{"formula": "C16H22Se8", "sg": "P-1", "xc": "HSE06+D3(BJ)", "cell volume [Å³]": 575.8, "number of formula units Z": 1, "volume per atom [Å³]": 12.52}
{"formula": "calcium tantalum oxynitride", "sg": "Pmc2_1", "xc": "vdW-DF2", "cell volume [Å³]": 261.4, "number of atoms in the cell": 20}
{"formula": "CoFe", "sg": "P-3m1", "xc": "r2SCAN", "cell volume (Z = 6) [Å³]": 136.6}
{"formula": "Ti2Se3", "sg": "P-31c", "xc": "r2SCAN", "cell volume [Å³]": 410.6, "number of formula units Z": 4, "volume per atom [Å³]": 20.53}